Calculated properties

r2SCAN meta-GGA predicts that the TiNiSi-type LaPdSn (001) surface (outermost layer La, subsurface PdSn) has a half the trace of the surface stress tensor (tensile positive) of 1.7 N/m.